Computed values

| Compound | Space group | Case | measured | Functional | Remark | Result |
|---|---|---|---|---|---|---|
| La3AgC (lanthanum silver carbide) | C2/m, #12 | - | - | DFT-r2SCAN | - | elastic tensor component C46 -5.3 GPa |
| Rb2SeCl4IBr | I4mm, #107 | under biaxial strain of -1.2% in the (110) plane | - | DFT-HSE06 | - | calculated lowest direct bandgap 2.779 eV |
| CoRh3Sb4P4 | P1 | - | - | AM05 | doubtful: it includes the strain energy of another functional's geometry | heat of formation -0.52 eV per atom |
| ZnAl2Se4 (zinc aluminum selenide) | I-42m, #121 | - | ZnAl2Se4 (I-4): density 4.37 g/cm³ (direct experimental density, not x-ray); ZnAl2Se4 (defect chalcopyrite, I-4): bulk modulus 43.7 GPa (second-order Birch-Murnaghan fit, high-pressure X-ray diffraction) | DFT-r2SCAN | - | shear modulus G 27.3 GPa; Young's modulus (Y) 68.5 GPa; Poisson ratio 0.25; density ρ 4.30 g/cm^3; bulk modulus under hydrostatic loading 46.1 GPa; universal elastic anisotropy (AU) 1.1 |